C$_2$F$_6$S [P2$_1$/m], at 1 GPa
functional: rVV10
atomic volume: 12.7 Å3/atom

Ca$_2$MnTe$_3$ [Cmcm]
functional: r2SCAN+rVV10
atomic volume: 30.5 Å3/atom

RbNiRu$_2$O$_8$ [C2/m]
functional: r2SCAN+U
atomic volume: 15.9 Å3/atom

YGaCl$_4$ [C2/c]
functional: r2SCAN+rVV10
atomic volume: 28.5 Å3/atom